Simulation summary

Ce2PtIn8 (space group P4/mmm) | DFT-PBE | mass per unit volume: 8.37 g/cm^3 | energy relative to competing phases: -11 meV atom⁻¹ | cohesive energy: 3.43 eV atom⁻¹ | DOS at the Fermi level: 1.14 per eV per atom
KAg3O2 (space group Ima2) | DFT-r2SCAN | mass per unit volume: 6.04 g/cm^3 | energy relative to competing phases: 15 meV atom⁻¹ | cohesive energy: 3.04 eV atom⁻¹